Computed values

| compound | space group | method | remark | result |
|---|---|---|---|---|
| InFeMn₆O₂ | Fm3̄m | LDA (VWN) | another spin order may be lower | magnetic moment 21.61 μB per formula unit |
| Ni₄Pt₆CoFe | I4/mmm | GGA-PBEsol | another spin order may be lower | total spin moment per formula unit 9.35 μB |
| Al₂SrTe₄ | I422 | r2SCAN+rVV10 | - | net moment per formula unit 0.00 μB |
| CdEu₂AsSb | Cmc2₁ | HSE | another spin order may be lower | net magnetic moment 14.0 μB per formula unit |
| Fe3(BO3)2 | Pnnm | HSE | - | total magnetic moment 0.00 μB per formula unit |
| Pd₃Ni₃Si₂P | P6̄2m | r²SCAN | - | magnetic moment 0.00 μB per formula unit |
| Ti3N2 | Fddd | r²SCAN | - | total magnetic moment per formula unit 0.00 μB |
| OsBiO₄ | Pnna | r²SCAN | - | total spin moment 0.00 μB/formula unit |
| FeCrSr₂O₅ | Fmm2 | r²SCAN | - | total magnetic moment 0.00 μB per formula unit |
| Fe2RuCo3Ga6 | C2/m | r²SCAN | doubtful; another spin order may be lower | net moment per formula unit 2.71 μB |
| Ba6Hf3O10(O2)2 | C2/c | r2SCAN+rVV10 | - | total magnetic moment 0.00 μB per formula unit |
| PtIrMnMg | F4̄3m | HSEsol | not the ground state | net moment per formula unit 4.68 μB |
| In₂MgCu₂S₅ | I4̄2d | r2SCAN+rVV10 | - | magnetic moment per formula unit 0.00 μB |
| MgMnCu2S4 | I-42m | r2SCAN+rVV10 | - | total magnetic moment 3.00 μB/formula unit |
| CaCu2Ga | Pmma | r²SCAN | - | total magnetic moment 0.00 μB per formula unit |
| BaRh2Sb2 | Pnma | r2SCAN+rVV10 | - | magnetic moment per formula unit 0.00 μB |
| NiAs-type CoSe | - | r2SCAN+rVV10 | - | magnetic moment per formula unit 1.4 μB |
| B20 MnSi | - | HSE | - | magnetic moment 2.18 μB/formula unit |
| La4BiPdSe3 | R3m | r2SCAN+rVV10 | - | magnetic moment 0.00 μB/formula unit |
| FeInCo₂O₅ | P6₃/mmc | r²SCAN | - | net moment per formula unit 0.00 μB |
| V₅Ta₅N₁₂ | P321 | WC | another spin order may be lower | total magnetic moment per formula unit 1.97 μB |
| GaScCaO₄ | Pnma | HSE | - | total spin moment per formula unit 0.00 μB |
| W₂₄N₄₇Br | P1 | r²SCAN | - | magnetic moment 0.00 μB/formula unit |
| PtO(OH)2 | P212121 | r²SCAN | the magnetic order is undecided | total magnetic moment per formula unit 0.39 μB |
| Zn3V2O8 | Cmce | r²SCAN | - | net magnetisation per formula unit 0.00 μB |
| cubic BaFeO3 | Pm-3m | GGA-PBE | - | total magnetic moment 3.49 μB per formula unit |
| CsV₃[BP₂O₈(OH)₂]₂·2H₂O | C2/m | r2SCAN+U | - | magnetic moment per formula unit 6.0 μB |
| CaMg4Nd | F-43m | GGA-PBEsol | not the ground state | total spin moment 4.02 μB/formula unit |
| NbLiO₃ | P4₂/mnm | r²SCAN | - | magnetic moment 0.00 μB per formula unit |
| Hf₂VSeS₅ | Cm | r2SCAN+rVV10 | another spin order may be lower | magnetic moment per formula unit 1.00 μB |
| AlSiS₃ | P3̄1m | r2SCAN+rVV10 | - | net moment per formula unit 0.00 μB |
| Fe7Ge | I4/mmm | TPSS | - | net moment per formula unit 16.36 μB |